the study of adsorption in HSE06+D4 (starting from r2SCAN's structures) run on trigonal magnesium titanium nitride Mg3Ti2N4 (0001) (P-3m1) finished: adsorption energy of Cl by HSE06+D4 = -2.20 eV, adsorption energy of OH by HSE06+D4 = -2.19 eV, adsorption energy of Cl less that of OH by HSE06+D4 = -0.01 eV